DFT results

Rh4Sn3Sb6Se3 (R3, No. 146)
functional: r2SCAN+rVV10
net magnetic moment: 0.00 μB per formula unit

RaZnBi2 (I4/mmm, No. 139)
functional: r2SCAN+rVV10
net magnetic moment: 0.00 μB per formula unit

CeIrSi2 (Cmcm, No. 63)
functional: PBE
net magnetic moment: 0.00 μB per formula unit

Ba16HfOsW6O40 (P1, No. 1)
functional: r2SCAN
net magnetic moment: 0.00 μB per formula unit

Rh2Co3CuNi2 (Fmm2, No. 42)
functional: PBEsol
remark: another spin order may be lower
net magnetic moment: 8.28 μB per formula unit

Li2MnI4 (Cmmm, No. 65)
functional: r2SCAN+rVV10
net magnetic moment: 0.00 μB per formula unit

Ni5AlSiTe2 (I4mm, No. 107)
functional: r2SCAN
net magnetic moment: 0.00 μB per formula unit

Zn2VO(AsO4)2 (Cc, No. 9)
functional: r2SCAN+U+rVV10
net magnetic moment: 0.00 μB per formula unit

Sc2Ru3Sn2 (I4/mmm, No. 139)
functional: r2SCAN
net magnetic moment: 0.00 μB per formula unit

Y2Al (P63/mmc, No. 194)
functional: r2SCAN
remark: the magnetic order is undecided
net magnetic moment: 0.73 μB per formula unit

Cr3C2 (Pnma)
functional: PBE0
remark: in its own antiferromagnetic order
net magnetic moment: 0.00 μB per formula unit

Y2Co5P2 (P4/mmm, No. 123)
functional: PBEsol+SOC
remark: another spin order may be lower
net magnetic moment: 0.54 μB per formula unit

CaIrO4 (C2/c)
functional: r2SCAN
remark: other calculations of this phase find no net moment
net magnetic moment: 1.00 μB per formula unit

Ag2Nb2S5 (Pmc21, No. 26)
functional: r2SCAN+rVV10
net magnetic moment: 0.00 μB per formula unit

Zr6AlGe (Cm, No. 8)
functional: r2SCAN
remark: the magnetic order is undecided
net magnetic moment: 0.10 μB per formula unit

NbVInC (P63mc, No. 186)
functional: r2SCAN
net magnetic moment: 0.00 μB per formula unit

BaCuOSe (Cmme, No. 67)
functional: r2SCAN
remark: the magnetic order is undecided
net magnetic moment: 0.43 μB per formula unit

Cs4Cu2Cd5S8 (Pban)
functional: r2SCAN
net magnetic moment: 0.00 μB per formula unit

Fe3GaIn2 (P4/mmm)
functional: LDA
remark: doubtful: it relaxed to a cell whose proportions differ from the given one's by over 8%; another spin order may be lower
net magnetic moment: 3.62 μB per formula unit

Ca2VSeO6 (I4/m, No. 87)
functional: r2SCAN
net magnetic moment: 0.00 μB per formula unit

Ce2W9O28 (I4/mmm, No. 139)
functional: r2SCAN
remark: the magnetic order is undecided
net magnetic moment: 2.06 μB per formula unit

LaHfSbO5 (P2/m, No. 10)
functional: r2SCAN+rVV10
net magnetic moment: 0.00 μB per formula unit

2H-tungsten diselenide
functional: r2SCAN+rVV10
net magnetic moment: 0.00 μB per formula unit

TlSr4O5 (I4/m, No. 87)
functional: r2SCAN+rVV10
net magnetic moment: 0.00 μB per formula unit

Cd31TiSe32 (Pm-3m, No. 221)
functional: r2SCAN
net magnetic moment: 0.00 μB per formula unit

Cs4HgNi3F12 (R-3m, No. 166)
functional: r2SCAN
remark: another spin order may be lower
net magnetic moment: 6.0 μB per formula unit

TiReS4 (P-6m2, No. 187)
functional: r2SCAN+D3(BJ)
remark: another spin order may be lower
net magnetic moment: 0.71 μB per formula unit

Cu3FeS8 (R-3, No. 148)
functional: r2SCAN+rVV10
net magnetic moment: 0.00 μB per formula unit

TlPd3O4 (Fm-3m, No. 225)
functional: PBE
net magnetic moment: 0.00 μB per formula unit

CuAlCr4S8 (F-43m, No. 216)
functional: LDA
remark: other calculations of this phase find no net moment
net magnetic moment: 11.87 μB per formula unit

CaAgZn (C2/m, No. 12)
functional: r2SCAN
net magnetic moment: 0.00 μB per formula unit

Ra3Sc4O9 (R-3m, No. 166)
functional: r2SCAN
net magnetic moment: 0.00 μB per formula unit